DFT results

La₆AuIn₅ (Immm) by r2SCAN => net spin moment with SOC 0.09 μB per formula unit
ZrP₂O₇ (Pnnm), S substituting for O (S_O), 8h position, fractional coordinates 0.2, 0.93, 0.27 by r²SCAN with HSE06 band edges (remark: further charges may be stable; The perfect crystal gains by a distortion that a defect or a carrier set off in another calculation, so it is probably unstable at 0 K, and these numbers are for the undistorted form) => zero-phonon line for electron capture in charge state +1 4.59 eV, d_FC (electron capture, initial charge state +1) 1.14 eV, average phonon energy ⟨ħω⟩ for electron trapping at a defect of charge +1 79 meV, Huang–Rhys factor S (lower bound, electron capture, q = +1) 14.4, classical electron capture barrier ΔE_b (initial charge +1) 2.62 eV, luminescence peak if a centre of charge +1 captures an electron radiatively 3.45 eV
CrCo₂GaC (P4/mmm) by r2SCAN => average Bader volume of Cr 9.8 Å³, average Bader volume of Co 11.0 Å³, average Bader volume of Ga 14.0 Å³, average Bader volume of C 8.4 Å³
C₁₄H₃₂B₂MnO₁₈ (P-1) by r²SCAN+rVV10 => n-type DOS effective mass 6.1 m0, CB effective density of states at 300 K 3.8e+20 cm⁻³, energy distance to the next-lowest conduction band with the same spin orientation 0.08 eV, separation between the spin-up and spin-down conduction band minima 0.00 eV, density-of-states mass m_d* for holes 11 m0, effective valence band density of states (300 K) 8.8e+20 cm⁻³
Ca₃RuGa₃Ge₂ (P-62m) by r2SCAN => main component V_zz of the EFG tensor at Ge -15.4 ×10²¹ V/m², EFG asymmetry parameter η at the Ge site 0.00, magnitude of e²qQ/h at the Ge site 73.2 MHz, highest-frequency Ge NQR line 12.2 MHz
Pd₄Bi₃ (I4/mmm) by r2SCAN => modulus of rigidity (G) 20.8 GPa, elastic modulus (E) 58.7 GPa, negative ratio of transverse to axial strain 0.41, ρ_calc 12.4 g/cm^3, bulk modulus B 108 GPa, universal anisotropy index A^U 0.75
Np₃Se₅ (Pnma) by r2SCAN => net spin moment with SOC 10.63 μB per formula unit
Cd₅OS₄ (I-4m2), Li substituting for Cd (Li_Cd), atomic position 4e: 0, 0, 0.22 by r²SCAN with HSE06 band edges (remark: further charges may be stable) => zero-phonon line for electron capture in charge state 0 1.05 eV, d_FC (electron capture, initial charge state 0) 0.67 eV, average phonon energy ⟨ħω⟩ for electron trapping at a defect of charge 0 24 meV, Huang–Rhys factor S (lower bound, electron capture, q = 0) 28.1, classical electron capture barrier ΔE_b (initial charge 0) 0.06 eV
TlPF₆ (C2/c) by r²SCAN+rVV10 => E_form -2.74 eV per atom
HfNiCuAl (P-3m1) by PET-OMat-S (machine-learned potential) => mean atomic volume 14.8 Å³ per atom
RbNaAsH (P3m1) by r²SCAN+rVV10 => first-neighbor distance r(As–H) 1.54 angstrom, first-neighbor distance r(Na–As) 2.96 angstrom, first-neighbor distance r(Rb–H) 3.06 angstrom
Fe₄Rh₂Pd₂Pt (C2/m) by r²SCAN + SOC => MCA constant 1.71 MJ/m³, E_MAE 0.33 meV per magnetic atom, μ₀H_a 2.9 T, magnetic hardness parameter κ 1.00, upper bound on (BH)_max 425 kJ/m³, μ₀M_spin 1.46 T
Fe7Co (I4/mmm), (100) surface, 9.9 Å film by PBEsol => E_surf 2.86 J m⁻²
TiPtCuIn (F-43m) by r2SCAN => modulus of rigidity (G) 30.9 GPa, elastic modulus (E) 87.3 GPa, negative ratio of transverse to axial strain 0.41, ρ_calc 11.1 g/cm^3, bulk modulus B 163 GPa, universal anisotropy index A^U 16
AgAlS₂ (R-3m), -1.2% axial strain in the [1-100] direction by PBEsol => computed lowest direct band-gap energy E_dir 2.098 eV [experiment: unstrained AgAlS2 (chalcopyrite, I-42d): band gap 3.13 eV]
Au₆ZnGa₂ (C2/m) by r2SCAN => main component V_zz of the EFG tensor at Zn 2.78 ×10²¹ V/m², EFG asymmetry parameter η at the Zn site 0.61, magnitude of e²qQ/h at the Zn site 8.20 MHz, highest-frequency Zn NQR line 2.31 MHz, main component V_zz of the EFG tensor at Ga 5.33 ×10²¹ V/m², EFG asymmetry parameter η at the Ga site 0.33
Hf₂Ni₆Ge (P-3m1) by r2SCAN => mean atomic volume 13.1 Å³ per atom
Mg₄ZrPd₁₅ (P4/mmm), (100) face by r2SCAN => E_surf 1.63 J m⁻²
VMnNiPt (Pmmm) by r2SCAN => per-atom electron population of the occupied V(3d) states 3.9, band center ε_3d − E_F of occupied V states -2.13 eV, per-atom electron population of the occupied Mn(3d) states 5.7, band center ε_3d − E_F of occupied Mn states -2.74 eV, per-atom electron population of the occupied Ni(3d) states 8.8, band center ε_3d − E_F of occupied Ni states -2.03 eV
Ce₂N₂Se (P-3m1), (01-11) face, N termination above Ce, from the bulk band edges by HSE06 => VBM depth below vacuum 5.32 eV
TiNbO₃(PO₄) (Pc) by r2SCAN => E_form -2.84 eV per atom
Cd₂TeSe (R3m), electrons in the conduction band by r²SCAN + SOC (remark: The undoped crystal's own electrons and holes change the coefficient by 10 μV/K or more up to 10¹⁸ per cm³ at 900 K, and the second set's often at heavier doping and lower temperature too. Those values hang on the gap, and on giving electrons and holes the same relaxation time. r2SCAN usually makes a gap too narrow. HSE06 gives these bands a gap of 0.77 eV) => Seebeck coefficient S at T = 300 K and doping concentration 1e+18 cm⁻³ -194 uV/K, Seebeck coefficient S at T = 300 K and doping concentration 1e+19 cm⁻³ -66 uV/K
tetragonal Bi₄Ti₃O₁₂, p-type transport by r²SCAN + SOC => maximum PF/τ at 300 K 3.6 ×10¹⁰ W/(m K² s), maximum PF/τ at 600 K 7.3 ×10¹⁰ W/(m K² s), maximum PF/τ at 900 K 11 ×10¹⁰ W/(m K² s)
Hf₇Zr₈WO₃₂ (I-42m) by r2SCAN => mean atomic volume 11.1 Å³ per atom
Ca2GeN2 (P42/mbc) by r2SCAN => CIELAB lightness L* 52, a* value 0.00, CIE b* -5, metric chroma C*_ab 5
CuMgVO4 (Cmcm) by r2SCAN => modulus of rigidity (G) 53.8 GPa, elastic modulus (E) 142 GPa, negative ratio of transverse to axial strain 0.32, ρ_calc 4.39 g/cm^3, bulk modulus B 130 GPa, universal anisotropy index A^U 0.25
BaF₂(111) deposited on Nb(110) by r²SCAN+rVV10 (remark: an idealized interface; this method failed its lab check) => clamped-ion interfacial 1/C -3.4 m²/F, excess equivalent oxide thickness Δt_eq at fixed ionic positions -1.2 angstrom
Ru₃Sn₇ (Im-3m) by rev-vdW-DF2 => E_form -0.19 eV per atom
BaLaBi₂S₆ (P2₁/c), (011) face, S termination above S and Bi by r²SCAN+rVV10 => change in distance of the outermost S atoms from the slab midplane on relaxation -0.22 angstrom
AlF₃(11−20) covered by Ti(0001) by r²SCAN+rVV10 (remark: the interface didn't stay intact; this method failed a lab check: a work of adhesion's change between two substrates) => work of separation 1.66 J m⁻², metal–substrate work of adhesion W_a (not exceeding 2σ_metal) 1.66 J m⁻², contact angle θ 108 degrees
FeIn3 (P42/mnm) by HSE06 => computed E_g 0.00 eV
Pt(111) deposited on Hf₃AlN(001) by r²SCAN+rVV10 => work of separation 5.41 J m⁻², shortest film–substrate distance 2.38 angstrom, contact potential across the interface 1.77 eV